Crystal	Space group	Theory	Result
Ag3NSeO3	R3c	r2SCAN meta-GGA	electron polaron coupling constant α 1.33; Eb (electron polaron) 41 meV; polaron-renormalized electron effective mass 0.59 m_e; dimensionless Fröhlich hole–phonon coupling constant 2.75; hole polaron binding energy 85 meV; effective mass of the hole polaron 3.5 m_e
Cu2ZnSiTe2S2	Fmm2	r2SCAN meta-GGA	electron polaron coupling constant α 0.359; Eb (electron polaron) 10 meV; polaron-renormalized electron effective mass 0.32 m_e; dimensionless Fröhlich hole–phonon coupling constant 0.476; hole polaron binding energy 14 meV; effective mass of the hole polaron 0.52 m_e
Fe2TiSi	Fm-3m	r2SCAN meta-GGA	electron polaron coupling constant α 0.425; Eb (electron polaron) 23 meV; dimensionless Fröhlich hole–phonon coupling constant 0.225; hole polaron binding energy 12 meV; effective mass of the hole polaron 0.63 m_e; mean LO phonon frequency ωLO 55 meV
Mg3Ga2S6	R3	r2SCAN meta-GGA	electron polaron coupling constant α 1.08; Eb (electron polaron) 46 meV; polaron-renormalized electron effective mass 0.46 m_e; dimensionless Fröhlich hole–phonon coupling constant 2.87; hole polaron binding energy 124 meV; mean LO phonon frequency ωLO 41 meV
Cd2(OH)3Cl	Pnma	r2SCAN meta-GGA	electron polaron coupling constant α 2.38; Eb (electron polaron) 88 meV; polaron-renormalized electron effective mass 0.60 m_e; dimensionless Fröhlich hole–phonon coupling constant 5.68; mean LO phonon frequency ωLO 36 meV
LaAsO3	P21/m	r2SCAN meta-GGA	electron polaron coupling constant α 3.17; Eb (electron polaron) 155 meV; polaron-renormalized electron effective mass 2.1 m_e; dimensionless Fröhlich hole–phonon coupling constant 4.18; hole polaron binding energy 202 meV; mean LO phonon frequency ωLO 47 meV
La4O4Se3	Amm2	r2SCAN meta-GGA	electron polaron coupling constant α 1.56; Eb (electron polaron) 59 meV; polaron-renormalized electron effective mass 0.45 m_e; mean LO phonon frequency ωLO 35 meV
CsGeB3O7	Pna21	r2SCAN meta-GGA	electron polaron coupling constant α 3.35; Eb (electron polaron) 159 meV; polaron-renormalized electron effective mass 1.2 m_e; dimensionless Fröhlich hole–phonon coupling constant 10.3; mean LO phonon frequency ωLO 45 meV